First-principles data

Task: estimate the DFT-HSE06 result for SnPb6S7 [R-3m, #166].
Answer: V/N 26 Å^3/atom

Q: What does DFT (LDA) give for an Ag3AsSe4(100) slab [Pmn21, #31] (slab thickness = 8.0 Å)?
A: The E_vac − E_CBM is 4.1 eV.

Q: What does DFT-r2SCAN give for Re7U4Si6 [Im-3m, #229]?
A: The optical absorption per unit volume of a small spherical particle in water between 400 and 700 nm is 9.5 μm²/μm³ and the optical absorption per unit volume of a small spherical particle in water between 700 and 1350 nm is 3.0 μm²/μm³.

Task: estimate the DFT-HSE06 result for MnFePdGa [F-43m].
Answer: magnetization M 1.8 μB/atom

Q: What does DFT-HSE06 give for ordered AuIn0.5Ga0.5O3 [C2/c, #15]?
A: The calculated lowest direct bandgap is 2.78 eV, the bandgap calculated with spin–orbit coupling (SOC) is 2.72 eV and the calculated minimum vertical band gap in the presence of SOC is 2.78 eV.

Q: What does DFT-r2SCAN give for AlY3O6 [Cmc21, #36]?
A: The average Bader charge of Y is 2.23 e, the average Bader charge of Al is 2.54 e and the average Bader charge of O is -1.54 e.

Q: What does DFT-r2SCAN give for Zn3PtCa2Ge4 [P-4m2, #115]?
A: The ε′(633 nm) is 0.10 and the ε2 at 633 nm is 14.

Q: What does vdW-DF2 give for NiNb7 [R-3m, #166]?
A: The calculated band gap Eg is 0.0 eV.

Task: estimate the DFT-r2SCAN result for AlPd2Ce [Pnma, #62].
Answer: volume dependence of the magnetic moment, ∂ln m/∂ln V 0.84 and bulk modulus 92.7 GPa

Task: estimate the DFT-r2SCAN result for CaSn2S3 [P-3m1].
Answer: ΔHf -1.1 eV per atom

Q: What does r2SCAN+U+rVV10 give for Fe2NiKCl8 [C2/m, #12]?
A: The average Bader charge of K is 0.89 e, the average Bader charge of Ni is 1.19 e, the average Bader charge of Fe is 1.49 e and the average Bader charge of Cl is -0.63 e.

Task: estimate the DFT-r2SCAN result for Ta4AuC2P [P-6m2].
Answer: ΔHf -0.7 eV per atom

Task: estimate the DFT-r2SCAN result for La2Ir3PdSb4 [P-4m2].
Answer: ε′(633 nm) 2.4 and ε2 at 633 nm 11

Q: What does r2SCANh give for manganese metasilicate clinopyroxene?
A: The bulk modulus is 80 GPa.
When it is measured, the bulk modulus is 102 GPa (clinopyroxene P21/c).

Task: estimate the DFT-r2SCAN result for the O 1s core level of SnCa6O8 [Fm-3m, #225] (reference: IrO2, in space group 136).
Answer: binding energy with respect to the top of the valence band 527.49 eV, core-level shift (CLS) -2.51 eV, initial-state core-level shift -4.29 eV and final-state part of the XPS binding energy shift 1.78 eV

Task: estimate the DFT-r2SCAN result for AlAgPtMo [F-43m, #216].
Answer: ρ_calc 11.23 g cm⁻³, mean nearest-neighbor separation 2.734 Å, unit-cell parameter a 6.315 Å and mean distance d_avg of the 8 nearest atoms from the Mo site 2.734 Å

Task: estimate the DFT-r2SCAN result for NiSmB3C [I-42m, #121].
Answer: lowest principal value of ρe-ph at 300 K from the r2SCAN functional 36.52 μΩ-cm, ratio of the largest to the smallest principal resistivity calculated with r2SCAN 2.35, phonon-limited resistivity at 77 K from the Ziman formula (r2SCAN) 5.20 μΩ-cm, phonon-limited TCR at 300 K 0.466 % per K, Drude relaxation time at 300 K (r2SCAN) 13.5 fs and ħω_p (r²SCAN) 2.48 eV

Task: estimate the DFT-r2SCAN result for ThSi2-type yttrium disilicide [I41/amd, #141] (remark: In frozen waves, with the same functional and other k-points, the mode nearest to the one at 298 cm⁻¹ lies at 273, so that frequency is doubtful).
Answer: pressure coefficient of the highest-frequency mode 9.6 cm-1/GPa, Grüneisen constant of the highest-frequency vibration 2.06, minimum Grüneisen coefficient of vibrational modes with wavenumbers of at least 50 cm-1 1.23 and bulk modulus 92 GPa

Q: What does DFT-HSE06 give for SnHf2 [P63/mmc, #194]?
A: The bulk modulus is 120 GPa.

Task: estimate the r2SCAN+rVV10 result for cubic PbSe(110) on monoclinic Ba2TiO4(10-1).
Answer: work of interfacial separation 0.80 J/m², shortest interatomic distance across the interface 2.29 Å and potential step due to the interface dipole 1.29 eV

Task: estimate the DFT-r2SCAN result for Ga2Pt2Ba3 [Immm, #71].
Answer: reflectivity (450 nm) 45 %, reflectivity (550 nm) 46 %, reflectivity (633 nm) 50 % and reflectivity (650 nm) 51 %

Task: estimate the DFT-HSE06 result for Bi2YNa3Se6 [C2/m, #12].
Answer: calculated band gap Eg 2.4 eV

Task: estimate the r2SCAN+U result for V2FeAg3O8 [C2/c, #15].
Answer: bulk modulus 94 GPa

Q: What does r2SCAN with spin–orbit coupling give for Si2BP [I-42d, #122] (remark: The undoped crystal's own electrons and holes change the coefficient by 10 μV/K or more up to 10¹⁸ per cm³ at 600 K and up to 10¹⁹ at 900 K, and the second set's often at heavier doping and lower temperature too. Those values hang on the gap, and on giving electrons and holes the same relaxation time. r2SCAN usually makes a gap too narrow. HSE06 gives these bands a gap of 0.93 eV)?
A: The intrinsic σ/τ along the a axis at 300 K is 8.4e-05 ×10¹⁸ per Ω m s, the intrinsic σ/τ along the a axis at 600 K is 0.052 ×10¹⁸ per Ω m s, the intrinsic σ/τ along the a axis at 900 K is 0.58 ×10¹⁸ per Ω m s, the undoped conductivity σ along lattice vector c divided by scattering time τ at 300 K is 3.6e-05 ×10¹⁸ per Ω m s, the undoped conductivity σ along lattice vector c divided by scattering time τ at 600 K is 0.024 ×10¹⁸ per Ω m s and the undoped conductivity σ along lattice vector c divided by scattering time τ at 900 K is 0.28 ×10¹⁸ per Ω m s.

Task: estimate the AM05 result for tellurium [Pm-3m, #221] (under 4.5 GPa).
Answer: density of states N(E) averaged over approximately EF ± 0.2 eV 0.516 states/eV per atom, average vF 16.60 10⁵ m/s, orientationally averaged unscreened plasma frequency 11.38 eV and ρ0λ averaged over transport directions 6.335 10⁻¹⁶ Ω m²

Q: What does r2SCAN+rVV10 give for MoNb2SiTe6 [Pnma, #62]?
A: The V/N is 26 Å^3/atom.

Task: estimate the DFT-PBEsol result for an Al3CuCo2(110) slab [P4/mmm, #123] (slab thickness = 6.0 Å) (remark: doubtful).
Answer: magnetization M 0.1 μB/atom

Q: What does DFT-PBEsol give for C15 Laves phase V2Ta (uniaxial [110] strain of -1%) (remark: without LO-TO splitting)?
A: The highest Γ-point phonon frequency is 373 cm-1.

Task: estimate the the study of adsorption in HSE06+D4 (starting from r2SCAN's structures) result for a Ni9Ca5As7(10-10) slab [P-6, #174] (remark: on one of two sides that nearly tie).
Answer: HSE06-D4 adsorption energy of CO -1.35 eV and E_ads(H) − E_ads(CO) (HSE06+D4) 0.72 eV

Q: What does DFT-r2SCAN give for Sc4S3 [Cmmm, #65]?
A: The free-carrier plasma energy without interband screening is 2.92 eV, the lowest unscreened intraband plasma energy over electric-field directions is 2.56 eV, the lowest plasmon energy is 13.07 eV, the plasmonic quality factor −ε1/ε2 at 633 nm is 0.52, the solar-weighted absorptance of an optically thick sample is 41 % and the T_vis of a 10 nm film is 41 %.

Q: What does HSE06 with spin–orbit coupling give for an In0.0625Al0.9375P0.4375Sb0.5625/InP heterostructure, pseudomorphic on InP(001)?
A: The barrier height for holes going from In0.0625Al0.9375P0.4375Sb0.5625 to InP is 0.411 eV, the calculated energy gap of In0.0625Al0.9375P0.4375Sb0.5625 is 1.432 eV and the calculated energy gap of InP is 1.384 eV.

Q: What does r2SCAN+U give for V3TiO8 [P1, #1] (temp. 600 K)?
A: The 100 × F_cubic/F_harmonic at classical thermal displacements is 22, the percentage share of four-phonon interactions in the scattering of heat-conducting phonons is 8 and the coherences' conductivity κC as a percentage of total lattice thermal conductivity is 19.